1. PdTe2/single-layer PtTe2 junction: r²SCAN+rVV10 with HSE06 band edges (remark: this method failed a lab check: a barrier's change between two contacts, against spectra) electron barrier 0.661 eV, hole barrier -0.00948 eV
2. TaB2 in contact with CdSe (0001): r²SCAN with HSE06 band edges (remark: this method failed a lab check: a barrier's change between two contacts on one III–V crystal; this method failed a lab check: a barrier's change between two nitrides or other such compounds on Si or Ge) electron barrier -0.45 eV, hole barrier 1.86 eV
3. P63/mmc V2AlC(0001) on P4/nmm LaSF(001): r²SCAN+rVV10 with HSE06 band edges (remark: this method failed a lab check: a barrier's change between two metals on one substrate) electron barrier -0.14 eV, hole barrier 2.50 eV
4. PtGa2 in contact with GaP (001): r²SCAN with HSE06 band edges (remark: this method failed a lab check: a barrier's change between two contacts on one III–V crystal; this method failed a lab check: a barrier's change between two nitrides or other such compounds on Si or Ge) electron barrier 1.39 eV, hole barrier 0.84 eV
5. ScGa2 in contact with CdSe (000-1): r²SCAN with HSE06 band edges (remark: this method failed its lab check) electron barrier 0.28 eV, hole barrier 1.14 eV
6. P6/mmm ScB2(0001) on P63/mmc WS2(0001): r²SCAN+rVV10 with HSE06 band edges (remark: this method failed a lab check: a barrier's change between two metals on one substrate) electron barrier 0.53 eV, hole barrier 0.97 eV
7. monolayer PtSe2 on Ru(11-20): r²SCAN+rVV10 with HSE06 band edges (remark: the sheet didn't stay whole; this method failed a lab check: a barrier's change between two contacts, against spectra) electron barrier 1.673 eV, hole barrier 0.068 eV
8. HfB2 in contact with CdS (0001): r²SCAN with HSE06 band edges (remark: this method failed a lab check: a barrier's change between two contacts on one III–V crystal; this method failed a lab check: a barrier's change between two nitrides or other such compounds on Si or Ge) electron barrier 0.64 eV, hole barrier 1.52 eV
9. Ta5Si3 on InAs(001): r²SCAN with HSE06 band edges (remark: this method failed its lab check) electron barrier -0.24 eV, hole barrier 0.49 eV
10. HfRu (100) [Pm-3m] deposited on AgInO2 (01-12) [R-3m]: r²SCAN+rVV10 with HSE06 band edges (remark: this method failed a lab check: a barrier's change between two metals on one substrate) electron barrier -0.41 eV, hole barrier 2.03 eV
11. Cd(0001) on PbO(001) (litharge structure): r²SCAN+rVV10 with HSE06 band edges electron barrier 0.77 eV